Calculated properties

When tetragonal Pt₄MgCa₂Ge₃ [#115] is calculated with r²SCAN, the unit cell volume (Z = 1) is 189.1 Å³ and the volume per atom is 18.91 Å³. When tetragonal Zr₃Sc [#123] is calculated with vdW-DF-cx, the conventional cell volume (4 atoms) is 90.43 Å³ and the volume per atom is 22.61 Å³. When hexagonal Co₆LiP₄ [#187] is calculated with PET-OMat-S (machine-learned potential), the unit cell volume (Z = 1) is 123.1 Å³ and the volume per atom is 11.19 Å³. When monoclinic AuZnPd₂Pt₄Mg₈ [#10] is calculated with HSE06, the conventional cell volume (Z = 1) is 257.4 Å³. We ran PBEsol on rhombohedral GaInS₃ [#155] and found that its cell volume V (hexagonal axes, 30 atoms) is 599.2 Å³ and its volume per atom is 19.97 Å³. When cubic cadmium(II) telluride is calculated with LDA, the conventional cell volume is 260.7 Å³, the number of formula units Z is 4 and the volume per atom is 32.59 Å³. We ran SOGGA on CdHg3S3Se [R3m] and found that its volume of the conventional unit cell (hexagonal axes) is 620.5 Å³ and its number of formula units Z is 3. When orthorhombic CuMg₂ [#70] is calculated with r²SCAN, the conventional cell volume is 851.5 Å³ and the number of formula units Z is 16. When trigonal In₂BP₂As [#156] is calculated with r²SCAN, the cell volume (Z = 1) is 131.0 Å³. When cubic strontium hydride fluoride (SrHF) [#216] is calculated with r²SCAN, the conventional cell volume is 196.0 Å³ and the number of formula units Z is 4. When orthorhombic AlInN₂ [#33] is calculated with r²SCAN, the volume of the unit cell is 203.5 Å³ and the number of formula units Z is 4. We ran LDA on monoclinic GaIn₃AsSb₃ [#6] and found that its unit cell volume is 245.0 Å³ and its number of formula units Z is 1. When orthorhombic BeRh₃Mg₂ [#65] is calculated with r²SCAN, the volume of the conventional unit cell is 320.9 Å³ and the number of formula units Z is 4. We ran r²SCAN on tetragonal AlPtNi [#107] and found that its cell volume (Z = 2) is 77.34 Å³ and its volume per atom is 12.89 Å³. We ran PET-OMAD-S (machine-learned potential) on orthorhombic La₃SeS₂ [#71] and found that its conventional cell volume is 306.0 Å³ and its number of atoms in the cell is 12. When rhombohedral In₂B₂Al₃Sb₇ [#160] is calculated with r²SCAN, the volume of the conventional unit cell (hexagonal axes) is 1172 Å³ and the number of atoms in the cell is 42. We ran r²SCAN on monoclinic AuPt₅Ni₂₆Ge₂₉Si₂B [#6] and found that its unit cell volume is 878.1 Å³ and its number of formula units Z is 1. When tetragonal Ni₄Co [#87] is calculated with PBEsol, the volume of the unit cell is 103.8 Å³ and the number of formula units Z is 2. We ran PBEsol on CsCl-type YZn and found that its volume of the conventional unit cell is 43.67 Å³ and its number of formula units Z is 1. When trigonal ZnCd₂S₃ [#156] is calculated with PBE, the volume of the unit cell is 144.4 Å³ and the number of formula units Z is 1. When YbAg2Si2 [I4/mmm] is calculated with r²SCAN, the unit cell volume (10 atoms) is 185.1 Å³. We ran mBEEF on trigonal In₂Hf₆N [#164] and found that its volume of the unit cell is 170.7 Å³ and its number of atoms in the cell is 9. We ran r²SCAN on monoclinic RuCd₂Li₃O₆ [#12] and found that its volume of the conventional unit cell (24 atoms) is 261.8 Å³. When Sc6In2O [Fm-3m] is calculated with r2SCAN+rVV10, the cell volume is 716.8 Å³ and the number of atoms in the cell is 36.